Calculated properties

## In₆GaP₂As₅ (space group R3m, No. 160)
PET-OMAD-S (machine-learned potential) results
unit cell volume (hexagonal axes, 42 atoms): 1120 Å³

## Hg₈S₆TeSe (space group Pm, No. 6)
DFT (LDA) results
unit cell volume: 419.0 Å³
number of atoms in the cell: 16
volume per atom: 26.19 Å³